Calculations on SeTe3W2 [P3m1, #156] with rev-vdW-DF2 yield a unit cell volume of 144.9 Å³ and a number of formula units Z of 1.

With hybrid DFT (HSE06), we obtain for AgZnPO4 (silver zinc phosphate) [I-4, #82] a unit cell volume of 196.2 Å³ and a number of atoms in the cell of 14.

With r2SCANh, we obtain for HgAs2O6 [P-31m] a volume of the conventional unit cell of 102.2 Å³ and a number of atoms in the cell of 9.

Calculations on gallium aluminum antimonide (GaAl3Sb4) [R3m, #160] with DFT-PBE yield a volume of the conventional unit cell (hexagonal axes) of 724.7 Å³ and a number of formula units Z of 3.